Calculated properties

Q: What does r2SCAN give for Mn2NiPtSb2 [R3m]?
A: The conventional cell volume (hexagonal axes) is 333.9 Å³ and the number of atoms in the cell is 18.

Task: estimate the r2SCAN result for Be3ZnSe4 [P-43m].
Answer: volume of the conventional unit cell (Z = 1) 148.3 Å³

Task: estimate the r²SCAN+rVV10 result for BiSc<sub>2</sub>Se<sub>5</sub> [C2/m].
Answer: unit cell volume (32 atoms) 880.0 Å³

Q: What does HSE06 give for Zr2Ni4AlSb [C2/m]?
A: The volume of the unit cell is 241.0 Å³ and the number of formula units Z is 2.

Q: What does BEEF-vdW give for In<sub>4</sub>Au<sub>8</sub>BiSb<sub>3</sub> [Fmm2]?
A: The volume of the conventional unit cell (64 atoms) is 1609 Å³.

Task: estimate the AM05 result for NbAl<sub>3</sub> [P4/mmm].
Answer: unit cell volume (Z = 1) 65.53 Å³

Task: estimate the r2SCAN result for IrPb<sub>2</sub> [Fm-3m].
Answer: unit cell volume 291.6 Å³ and number of atoms in the cell 12

Q: What does PET-OMAD-S+D3(BJ) (machine-learned potential) give for Au2ZnSnS4 [I-42m]?
A: The unit-cell volume is 343.5 Å³ and the number of atoms in the cell is 16.

Q: What does PBEsol give for Ba3Fe2O5 [Immm]?
A: The unit cell volume (20 atoms) is 317.6 Å³.

Task: estimate the r2SCAN result for BiIrMo<sub>3</sub>O<sub>12</sub> [R-3].
Answer: unit cell volume (hexagonal axes) 2025 Å³ and number of formula units Z 6

Q: What does r2SCAN give for CaLa<sub>2</sub>MgNi [P4/mmm]?
A: The volume of the conventional unit cell (Z = 1) is 157.1 Å³ and the volume per atom is 31.41 Å³.

Q: What does r²SCAN+U give for CuPtO2 [Pmna]?
A: The unit cell volume is 94.56 Å³ and the number of atoms in the cell is 8.

Q: What does PBEsol give for ReO3-type ScF<sub>3</sub>?
A: The volume of the unit cell is 65.28 Å³, the number of formula units Z is 1 and the volume per atom is 16.32 Å³.

Task: estimate the r2SCAN result for CsMgScF6 [Imma].
Answer: cell volume V (Z = 4) 588.6 Å³ and volume per atom 16.35 Å³

Task: estimate the PBEsol result for Y<sub>3</sub>CuAg<sub>2</sub>Mg<sub>3</sub> [P-62m].
Answer: volume of the conventional unit cell (9 atoms) 198.4 Å³

Q: What does PW91 give for HfMoCN [P-6]?
A: The unit cell volume (12 atoms) is 145.0 Å³.

Q: What does r2SCAN give for In<sub>8</sub>Ge<sub>3</sub> [C2/m]?
A: The unit cell volume is 535.2 Å³ and the number of formula units Z is 2.

Q: What does MACE-MPA-0 (machine-learned potential) give for InSb<sub>2</sub>O<sub>4</sub>Br [P4/mmm]?
A: The unit cell volume (8 atoms) is 128.3 Å³.

Q: What does PBEsol give for Cd<sub>2</sub>SnO<sub>4</sub> [C2/m]?
A: The volume of the unit cell is 188.1 Å³ and the number of formula units Z is 2.

Task: estimate the PET-OMat-S (machine-learned potential) result for Sr2Au2PAs [P-6m2].
Answer: unit cell volume 147.4 Å³, number of formula units Z 1 and volume per atom 24.57 Å³

Q: What does r2SCAN give for Mn<sub>4</sub>ZnGaC<sub>2</sub> [P-6m2]?
A: The volume of the conventional unit cell is 90.66 Å³ and the number of formula units Z is 1.

Q: What does r²SCAN+D4 give for Sc<sub>2</sub>CBr<sub>2</sub> [R-3m]?
A: The volume of the unit cell (hexagonal axes) is 300.8 Å³, the number of formula units Z is 3 and the volume per atom is 20.05 Å³.

Q: What does r2SCAN give for Ag<sub>3</sub>GeO<sub>4</sub> [P-43n]?
A: The volume of the conventional unit cell is 219.0 Å³ and the number of formula units Z is 2.

Task: estimate the r2SCAN result for BaAg<sub>4</sub>As<sub>2</sub> [P4<sub>2</sub>/mnm].
Answer: unit cell volume (Z = 2) 301.4 Å³ and volume per atom 21.53 Å³